Task: estimate the DFT-r2SCAN result for Al₃PAs₂ in P3m1 (under 1.5 GPa pressure).
Answer: volume 21.7 Å³ per atom

Task: estimate the r2SCAN+rVV10 result for Ga₂As₂HBr in R3m.
Answer: volume 22.3 Å³ per atom